Simulation summary

We ran hybrid DFT (HSE06) on the point defect Pb<sub>Bi</sub> in Bi<sub>2</sub>O<sub>4</sub>Sr (C2/m) (atomic position 4i: 0.42, 0, 0.73) and found that its (+/−) thermodynamic transition level above the valence band edge is 1.21 eV and its (+/−) thermodynamic transition level below the conduction band edge is 2.57 eV.